When Al9Ga6As2P10Sb3 in P1 (widely separated impurity pair) is calculated with GFN1-xTB (tight binding), the interaction energy of the pair (negative for attraction) is 0.127 eV.

We ran HSE06+D3(BJ) on BiTa4S7 in R-3m (widely separated impurity pair) (remark: doubtful: it includes the strain energy of another functional's geometry) and found that its interaction energy of the pair (negative for attraction) is -0.133 eV.

When In7HfPt12 in P3m1 (middle pair) is calculated with HSE06 (remark: doubtful: it includes the strain energy of another functional's geometry), the interaction energy of the pair (negative for attraction) is -0.732 eV.

When Cr7Ge in P4/mmm (middle pair) is calculated with r²SCAN+SOC (remark: doubtful: it includes the strain energy of another functional's geometry), the interaction energy of the pair (negative for attraction) is -2.680 eV.

We ran PBEsol on BiPt14Si20 in P1 (widely separated impurity pair) (remark: doubtful: the cells may differ in a second way, such as a distortion that only some of them made, so their differences needn't come from the stated change) and found that its interaction energy of the pair (negative for attraction) is -0.043 eV.

We ran PET-OMAD-S (machine-learned potential) on Ta9Zn2Pd25 in C2 (far pair) and found that its interaction energy of the pair (negative for attraction) is 0.288 eV.

We ran r2SCAN on Cd2Pb5LiTe8 in P1 (widely separated impurity pair) (remark: doubtful) and found that its interaction energy of the pair (negative for attraction) is 0.023 eV.

We ran LDA on Ni11AsSi4 in Ama2 (widely separated impurity pair) (remark: doubtful: it includes the strain energy of another functional's geometry) and found that its interaction energy of the pair (negative for attraction) is 0.316 eV.